- BaPd(SO4)2 (space group C2/m), N on O's site, site 8j at 0.0 0.26 0.31, in the growth that favours it most: r²SCAN with HSE06 band edges defect formation energy E^f for a mid-gap Fermi level 3.28 eV
- Ti2FeCoPt2Al2 (space group P-4m2): r²SCAN DOS at the Fermi level (SOC included) 0.35 per eV per atom, atomisation energy per atom including spin-orbit effects 5.32 eV atom⁻¹
- InHCl (space group I4/mmm): r²SCAN+rVV10 In-site V_zz -6.87 ×10²¹ V/m², asymmetry parameter η of the In EFG tensor 0.00, magnitude of the In quadrupole coupling constant 128 MHz, highest-frequency In NQR line 21.4 MHz, H-site V_zz 3.15 ×10²¹ V/m², asymmetry parameter η of the H EFG tensor 0.00
- PtTe (space group Cmcm): r²SCAN width of the hyperbolic region 0.00 eV, interband ε_2 averaged over 800–2500 nm 28
- MoTe2 on MgPSe3: r²SCAN+rVV10 interlayer binding energy per unit area 14.22 meV/Å², interface spacing 3.786 Å, dipole-induced potential step at the interface 0.052 eV
- Y6Bi2SbTe3(11-2) slab (space group C2/m), outermost layer Y6Bi2SbTe3, subsurface Y6Bi2SbTe3: r²SCAN+rVV10 direction-averaged surface stress (tensile positive) 1.3 N/m
- Ca2RhPdSn4 (space group Amm2): r²SCAN interband ε_2 averaged over 800–2500 nm 24
- F-43m GaAs(110) on F-43m AlAs(110): HSE06 (remark: this method missed its lab check) E_c(film) - E_c(substrate) -0.09 eV; vs observed: the interface of GaAs with AlAs: conduction band offset = 0.29 eV (AlAs's edge is the higher, 300 K)
- Ti2PtCu (space group P4/mmm): r²SCAN unscreened plasma energy of the conduction electrons 5.12 eV, smallest principal Drude plasma energy ħω_p 5.04 eV, lowest plasmon energy 12.87 eV, plasmonic figure of merit −ε′/ε″ at 633 nm 0.37, opaque-surface solar absorptance α_sol 37 %, VLT (10 nm film) 30 %
- ThPa2Fe (space group Cmcm): r²SCAN Pa–Fe nearest-neighbor distance 2.55 Å, Th–Fe nearest-neighbor distance 3.06 Å
- Li3B7O12 (space group P-1): r²SCAN (remark: without LO-TO splitting) top zone-centre optical mode 1503 cm⁻¹
- A15 Nb3Te: r²SCAN ρ 9.22 g/cm3, decomposition energy ΔE_d (compound minus competing phases) 29 meV per atom, cohesive energy per atom 5.62 eV atom⁻¹, N(E_F) 0.51 per eV per atom
- Rb3CeTb3Se8 (space group R-3m): HSE06 (remark: 4f levels left out) theoretical minimum direct energy gap 2.02 eV
- Cu3NiPd2O6 (space group Pmna), temperature: 300: r²SCAN relative weight of four-phonon processes in the scattering of heat-conducting phonons at room temperature (r2SCAN Boltzmann transport) 8.8 %, phonon MFP at 50% of cumulative κ_L at room temperature from the Boltzmann transport equation with r2SCAN 177.7 nm, r2SCAN gain in phonon thermal conductivity at room temperature with all elements monoisotopic 5.4 %
- Mg2OSe (space group Pmmn), V(Mg), Wyckoff position 2a (0.25, 0.25, 0.17): r²SCAN with HSE06 band edges (remark: further charges may be stable) unpaired electron number in the q = -1 state 1, unpaired electron number in the q = -2 state 0.00
- Cs2Hg(CO3)2 (space group C2/m): r²SCAN r2SCAN band gap without spin-orbit coupling 1.41 eV
- KLaMgBr6 (space group P-31c): r²SCAN+rVV10 Mg–Br nearest-neighbor distance 2.69 Å, La–Br nearest-neighbor distance 2.94 Å, K–Br nearest-neighbor distance 3.23 Å
- orthorhombic Ag3PSe4(110) covered by cubic CoSi2(111): r²SCAN+rVV10 (remark: this method failed a lab check: work of separation) ideal work of separation 1.18 J m-2
- RuSiO4 (space group Pmma): r²SCAN ρ 4.72 g/cm3, decomposition energy ΔE_d (compound minus competing phases) 194 meV per atom, cohesive energy per atom 5.63 eV atom⁻¹
- Hf3Ni2Cu (space group P4/mmm): SevenNet-l3i5 (machine-learned potential) (remark: without LO-TO splitting) top zone-centre optical mode 145 cm⁻¹
- NaTlSe2 (space group P-6m2): ωB97X atomic volume 31.6 Å^3/atom
- C14H10N2 (space group P2_1/c): r²SCAN+rVV10 shifted to the HSE06 gap principal index of refraction at λ = 589 nm with vibration direction 29° from c 1.70, b-axis refractive index at 589 nm 2.01, 589 nm refractive index along an indicatrix axis inclined at 37° to a 2.58
- NaLi2AcP2 (space group P-3m1), -4.5% biaxial strain in the (0001) plane: PBEsol (remark: doubtful) static k value 26.1
- V(C4O4)F·2H2O (space group P2_1/c): r²SCAN+U+rVV10 H–O nearest-neighbor distance 0.99 Å, C–O nearest-neighbor distance 1.25 Å, V–F nearest-neighbor distance 1.93 Å